Compound	Space group	Functional	Result
CuFeLa2Mg4	Amm2, orthorhombic	r2SCAN meta-GGA	elastic constant (C44) 26.3 GPa; elastic constant (C55) 27.7 GPa; elastic constant (C66) 47.2 GPa
KWO(P2O7)	P21/c	r²SCAN+U	elastic constant (C46) 0.4 GPa
Nb3C2P	P63/mmc	r2SCAN meta-GGA	elastic constant (C11) 419 GPa; elastic constant (C12) 130 GPa; elastic constant (C13) 201 GPa; elastic constant (C33) 432 GPa; elastic constant (C44) 204 GPa
ScCuAgIn	F-43m	r2SCAN meta-GGA	elastic constant (C11) 121 GPa; elastic constant (C12) 91.6 GPa; elastic constant (C44) 65.5 GPa
AuCa4CuN2	Amm2, orthorhombic	r2SCAN meta-GGA	elastic constant (C44) 32.6 GPa; elastic constant (C55) 31.6 GPa; elastic constant (C66) 32.1 GPa
AlBTa	Cmcm, orthorhombic	r2SCAN meta-GGA	elastic constant (C11) 306 GPa; elastic constant (C12) 146 GPa; elastic constant (C13) 172 GPa; elastic constant (C22) 305 GPa; elastic constant (C23) 123 GPa; elastic constant (C33) 382 GPa
Co4HfSc3	Pmmm, orthorhombic	r2SCAN meta-GGA	elastic constant (C11) 226 GPa; elastic constant (C12) 62.3 GPa; elastic constant (C13) 62.6 GPa; elastic constant (C22) 209 GPa; elastic constant (C23) 72.6 GPa; elastic constant (C33) 207 GPa
NaBOB (NaBC4O8)	Cmcm, orthorhombic	r2SCAN meta-GGA	elastic constant (C44) 17.7 GPa; elastic constant (C55) 3.9 GPa; elastic constant (C66) 9.0 GPa